DFT results

With r2SCAN+rVV10, we obtain for HgInCl in I4/mmm, #139 a 5d-projected local density of states at the Fermi level per eV per mercury atom of 0.002, a 5s-projected local density of states at the Fermi level per eV per indium atom of 0.009, a 5p-projected local density of states at the Fermi level per eV per indium atom of 0.039 and a 3p-projected local density of states at the Fermi level per eV per chlorine atom of 0.009.
With r²SCAN, we obtain for Sc3Ir7P4 in C2/m, #12 a 3d-projected local density of states at the Fermi level per eV per scandium atom of 0.38, a 5d-projected local density of states at the Fermi level per eV per iridium atom of 0.34 and a 3p-projected local density of states at the Fermi level per eV per phosphorus atom of 0.16.
With r²SCAN, we obtain for Sc2ZrIr3 in P4/mmm, #123 a 3d-projected local density of states at the Fermi level per eV per scandium atom of 0.20, a 4d-projected local density of states at the Fermi level per eV per zirconium atom of 0.73 and a 5d-projected local density of states at the Fermi level per eV per iridium atom of 0.27.
With r²SCAN, we obtain for Co2IrPd in P4/mmm, #123 a 3d-projected local density of states at the Fermi level per eV per cobalt atom of 0.84, a 5d-projected local density of states at the Fermi level per eV per iridium atom of 0.58 and a 4d-projected local density of states at the Fermi level per eV per palladium atom of 0.35.
With r²SCAN, we obtain for Ti4Ni3Rh2 in C2/m, #12 a 3d-projected local density of states at the Fermi level per eV per titanium atom of 1.04, a 3d-projected local density of states at the Fermi level per eV per nickel atom of 0.44 and a 4d-projected local density of states at the Fermi level per eV per rhodium atom of 0.37.
With r2SCAN+rVV10, we obtain for CrV3S8 in P-6m2, #187 a 3d-projected local density of states at the Fermi level per eV per chromium atom of 0.067, a 3d-projected local density of states at the Fermi level per eV per vanadium atom of 0.32 and a 3p-projected local density of states at the Fermi level per eV per sulfur atom of 0.030.
With r²SCAN, we obtain for TiRhCuZn in I-4m2, #119 a 3d-projected local density of states at the Fermi level per eV per titanium atom of 0.57, a 4d-projected local density of states at the Fermi level per eV per rhodium atom of 0.17, a 3d-projected local density of states at the Fermi level per eV per copper atom of 0.11 and a 3d-projected local density of states at the Fermi level per eV per zinc atom of 0.007.
With r²SCAN, we obtain for Rb2YOsO6 in Fm-3m, #225 a 4d-projected local density of states at the Fermi level per eV per yttrium atom of 0.31, a 5d-projected local density of states at the Fermi level per eV per osmium atom of 1.63 and a 2p-projected local density of states at the Fermi level per eV per oxygen atom of 0.26.
With r2SCAN+rVV10, we obtain for K3CeU3Se8 in R-3m, #166 a 5d-projected local density of states at the Fermi level per eV per cerium atom of 0.095, a 4f-projected local density of states at the Fermi level per eV per cerium atom of 0.50, a 6d-projected local density of states at the Fermi level per eV per uranium atom of 0.11, a 5f-projected local density of states at the Fermi level per eV per uranium atom of 1.09 and a 4p-projected local density of states at the Fermi level per eV per selenium atom of 0.061.
With r2SCAN+U, we obtain for Ag3NiCl6 in R-3, #148 a 4d-projected local density of states at the Fermi level per eV per silver atom of 0.52, a 3d-projected local density of states at the Fermi level per eV per nickel atom of 0.052 and a 3p-projected local density of states at the Fermi level per eV per chlorine atom of 0.36.
Calculations on CrB-type YCo with r²SCAN yield a 4d-projected local density of states at the Fermi level per eV per yttrium atom of 0.23 and a 3d-projected local density of states at the Fermi level per eV per cobalt atom of 0.17.
With r²SCAN, we obtain for Cr2Pd4Pt3 in C2/m a 3d-projected local density of states at the Fermi level per eV per chromium atom of 1.32, a 4d-projected local density of states at the Fermi level per eV per palladium atom of 0.90 and a 5d-projected local density of states at the Fermi level per eV per platinum atom of 1.04.
Calculations on YNi4ZnSn2 in R-3m, #166 with r²SCAN yield a 4d-projected local density of states at the Fermi level per eV per yttrium atom of 0.61, a 3d-projected local density of states at the Fermi level per eV per nickel atom of 0.61, a 3d-projected local density of states at the Fermi level per eV per zinc atom of 0.012, a 5s-projected local density of states at the Fermi level per eV per tin atom of 0.041 and a 5p-projected local density of states at the Fermi level per eV per tin atom of 0.40.
With r²SCAN, we obtain for Cu2Au3Zn3 in P-62m, #189 a 3d-projected local density of states at the Fermi level per eV per copper atom of 0.071, a 5d-projected local density of states at the Fermi level per eV per gold atom of 0.070 and a 3d-projected local density of states at the Fermi level per eV per zinc atom of 0.004.
Calculations on Zr2TaC3 in I4/mmm, #139 with r²SCAN yield a 4d-projected local density of states at the Fermi level per eV per zirconium atom of 0.22, a 5d-projected local density of states at the Fermi level per eV per tantalum atom of 0.33 and a 2p-projected local density of states at the Fermi level per eV per carbon atom of 0.16.
Calculations on BaLa3Al2 in Pmc21 with r²SCAN yield a 5d-projected local density of states at the Fermi level per eV per barium atom of 0.60, a 5d-projected local density of states at the Fermi level per eV per lanthanum atom of 1.07, a 4f-projected local density of states at the Fermi level per eV per lanthanum atom of 0.11 and a 3p-projected local density of states at the Fermi level per eV per aluminum atom of 0.42.
With r²SCAN, we obtain for La2IrPd3Si4 in P-4m2, #115 a 5d-projected local density of states at the Fermi level per eV per lanthanum atom of 0.70, a 4f-projected local density of states at the Fermi level per eV per lanthanum atom of 0.076, a 5d-projected local density of states at the Fermi level per eV per iridium atom of 0.88, a 4d-projected local density of states at the Fermi level per eV per palladium atom of 0.25 and a 3p-projected local density of states at the Fermi level per eV per silicon atom of 0.36.
Calculations on CaAuGa3 in I4mm with r²SCAN yield a 3d-projected local density of states at the Fermi level per eV per calcium atom of 0.26, a 5d-projected local density of states at the Fermi level per eV per gold atom of 0.086, a 4s-projected local density of states at the Fermi level per eV per gallium atom of 0.056 and a 4p-projected local density of states at the Fermi level per eV per gallium atom of 0.33.
With r²SCAN, we obtain for Ni6CuGa5 in Cmmm, #65 a 3d-projected local density of states at the Fermi level per eV per nickel atom of 0.58, a 3d-projected local density of states at the Fermi level per eV per copper atom of 0.12, a 4s-projected local density of states at the Fermi level per eV per gallium atom of 0.049 and a 4p-projected local density of states at the Fermi level per eV per gallium atom of 0.26.
Calculations on Ba2AlSi in Amm2, #38 with r²SCAN yield a 5d-projected local density of states at the Fermi level per eV per barium atom of 0.41, a 3p-projected local density of states at the Fermi level per eV per aluminum atom of 0.37 and a 3p-projected local density of states at the Fermi level per eV per silicon atom of 0.12.
With r2SCAN+rVV10, we obtain for AuGaTe2 in Pna21, #33 a 5d-projected local density of states at the Fermi level per eV per gold atom of 0.001, a 4s-projected local density of states at the Fermi level per eV per gallium atom of 0.00, a 4p-projected local density of states at the Fermi level per eV per gallium atom of 0.00, a 5s-projected local density of states at the Fermi level per eV per tellurium atom of 0.00 and a 5p-projected local density of states at the Fermi level per eV per tellurium atom of 0.002.
With r²SCAN, we obtain for Ba2ZnGa4Al3 in P-4m2, #115 a 5d-projected local density of states at the Fermi level per eV per barium atom of 0.28, a 3d-projected local density of states at the Fermi level per eV per zinc atom of 0.013, a 4s-projected local density of states at the Fermi level per eV per gallium atom of 0.052, a 4p-projected local density of states at the Fermi level per eV per gallium atom of 0.38 and a 3p-projected local density of states at the Fermi level per eV per aluminum atom of 0.21.
With r²SCAN, we obtain for YRhSi in Pnma, #62 a 4d-projected local density of states at the Fermi level per eV per yttrium atom of 0.46, a 4d-projected local density of states at the Fermi level per eV per rhodium atom of 0.37 and a 3p-projected local density of states at the Fermi level per eV per silicon atom of 0.31.
Calculations on V3Mo2Cr in Cmmm, #65 with r²SCAN yield a 3d-projected local density of states at the Fermi level per eV per vanadium atom of 0.90, a 4d-projected local density of states at the Fermi level per eV per molybdenum atom of 0.40 and a 3d-projected local density of states at the Fermi level per eV per chromium atom of 0.52.